Computed values

formula	space group	experiment	theory	remark	result
triclinic C6H18MgN4O12S2	No. 2	-	r²SCAN+rVV10 shifted to the HSE06 gap	-	n∞ 1.60; electronic dielectric constant 2.55; 589 nm refractive index 1.62; long-wavelength birefringence 0.171; Δn at 589 nm 0.184; νd 48
Fm-3m Cu(100) on Pca21 ZrO2(110), fit 3	-	Cu on ZrO2: Schottky barrier for electrons 3.25 eV (ALD film on (100) Si, internal photoemission)	r²SCAN+rVV10 with HSE06 band edges	this method failed a lab check: a barrier's change between two metals on one substrate	φBn 1.89 eV; φBp 3.61 eV